1. α-GaPO4, O-site vacancy (V_O), 6c site (0.09, 0.68, 0.27): DD-RSH-CAM (remark: further charges may be stable) (2+/0) CTL above the VBM 4.54 eV, (2+/0) CTL below the CBM 4.99 eV